DFT results

DFT (PBEsol) run on delafossite CuGaO2 (R-3m), +1.6% uniaxial strain along [0001] finished: E(ε) − E(0) = 3.591 meV per atom, axial stress under uniaxial loading (tensile positive) = 6.722 GPa
r2SCAN meta-GGA run on hexagonal CFKO3Sr (P-6m2, hexagonal) finished: elastic constant C11 = 91.2 GPa, elastic constant C12 = 41.4 GPa, elastic constant C13 = 18.9 GPa, elastic constant C33 = 109 GPa, elastic constant C44 = 16.1 GPa
r2SCAN meta-GGA run on orthorhombic Pt2Sb (Aea2, orthorhombic) finished: ρλ product along the least favorable axis = 24.4 ×10⁻¹⁶ Ω m²
r2SCAN+rVV10 run on TaON(100) with a LiCl(100) overlayer finished: work of separation = 0.643 J/m^2, minimum atom–atom distance between film and substrate = 1.92 angstrom, interface dipole barrier = -1.18 eV
r2SCAN meta-GGA run on cubic NiRhSr2Zn6 (Fm-3m, cubic) finished: optical reflectivity R at 450 nm = 47 %, optical reflectivity R at 550 nm = 36 %, optical reflectivity R at 633 nm = 37 %, optical reflectivity R at 650 nm = 38 %
r2SCAN meta-GGA run on ScRh3Si7 (R-3c) finished: optical reflectivity R at 450 nm = 50 %, optical reflectivity R at 550 nm = 50 %, optical reflectivity R at 633 nm = 49 %, optical reflectivity R at 650 nm = 49 %
r2SCAN meta-GGA run on orthorhombic Ge2Ni3 (Pnma, orthorhombic) finished: closest Ni–Ge contact distance = 2.33 angstrom
DFT (PBEsol) run on Ra2LaSbO6 (R-3), +1.5% uniaxial strain along [11-20] finished: minimum optical phonon frequency ω_min at the Γ point (imaginary modes negative) = 27.94 cm^-1, ⟨ε∞⟩ = 4.477, polarization-averaged long-wavelength refractive index = 2.116
r2SCAN+rVV10 run on tetragonal K2Te4TlV (I-42m, tetragonal) finished: density-of-states mass of conduction electrons = 1.2 mₑ, conduction-band effective DOS at 300 K = 3.3e+19 cm⁻³, energy separation to the next conduction band = 0.54 eV, mh* = 0.85 mₑ, mh* (DOS) = 0.83 mₑ, valence band effective density of states Nv at 300 K = 1.9e+19 cm⁻³
r2SCAN+rVV10 run on monoclinic CdCu2Se4Si (Pc, monoclinic) finished: lattice contribution to the thermal conductivity at 300 K, maximized over direction (Boltzmann equation, r2SCAN functional) = 2.66 W/m·K
DFT (PBEsol) run on monoclinic HfIn2N4Zn (Pm, monoclinic) (remark: doubtful: two programs disagree under PBEsol) finished: E_form = -0.44 eV/atom
r2SCAN+U run on tetragonal BaCoCuO5Y (P4mm, tetragonal) finished: Co quadrupolar coupling magnitude = 189 MHz, highest Co NQR frequency = 40.5 MHz
r2SCAN meta-GGA run on CoAl3 (Pnma), (100) surface, ending in Al over Co finished: surface energy = 1.71 J/m^2
r2SCAN meta-GGA run on YSc2N3 (P4/nmm), (001) surface, 13.8 Å film finished: surface ionization potential (IP) = 2.78 eV
r2SCAN+rVV10 run on hexagonal Bi3Sb3Sr10 (P-62m, hexagonal) (remark: metallic, and in good metals electrons carry most of the heat) finished: K/G = 1.46, longitudinal elastic wave velocity (vl) = 3.45 km s⁻¹, sound velocity vT (shear mode) = 2.06 km s⁻¹, average sound speed v_avg = 2.28 km s⁻¹, characteristic Debye temperature Θ = 204 K, theoretical minimum κL = 0.38 W/m·K
PET-OMat-S (machine-learned potential) run on monoclinic AlAs7Ga6InSb (Cm, monoclinic) finished: V/N = 25.2 Å³/atom
r2SCAN meta-GGA run on Ni6Be5B (Cmmm) finished: plasma energy = 6.16 eV, Fermi velocity vF (rms) = 5.77 ×10⁵ m/s, bulk resistivity × electron mean free path = 8.35 ×10⁻¹⁶ Ω m², min. plasma freq. = 6.02 eV, maximum Drude plasma frequency = 6.31 eV, figure of merit ρλ along the optimal transport axis = 7.72 ×10⁻¹⁶ Ω m²
r2SCAN+rVV10 run on ML TiS3 contacted by 1T-TaS2 finished: energy per unit area to separate the interface into unrelaxed slabs = 0.301 J/m^2, interfacial separation d_int = 3.28 angstrom, WF of the contact = 5.20 eV
r2SCAN meta-GGA run on (11-1) monoclinic CuLa2S4 surface (P21/c, monoclinic), S-terminated, with Cu (out of CuS), S (out of CuS), S, La, S, La and S beneath finished: direction-averaged surface stress (tensile positive) = 0.9 N/m
HSE06+SOC run on orthorhombic AuClTe2 (Cmcm, orthorhombic), conduction-band electrons finished: S (300 K, doping 1e+21 cm⁻³) = -55 μV/K
r2SCAN+D3(BJ) run on CaH2ZnSiO5 (Cc), neutral Si vacancy, 40-atom cell (remark: doubtful) finished: calculated largest eigenvalue gap in the neighborhood of the Fermi level = 1.491 eV
r2SCAN and r2SCAN+rVV10 run on GeSi2As3 (C2/m) finished: frequency of the highest polar LO mode = 448 cm^-1
r2SCAN meta-GGA run on CaCuGeO4·H2O (P21/c) finished: compression modulus = 85 GPa
HSE06 hybrid DFT run on MnO7Si2Sr2 melilite finished: calculated smallest valence-to-conduction band separation at the same k-point = 4.32 eV